DFT results

With PBE+D3(BJ), we obtain for monoclinic WMo<sub>3</sub>S<sub>5</sub>Se<sub>3</sub> (space group No. 6) a cell volume of 219.2 Å³ and a number of atoms in the cell of 12.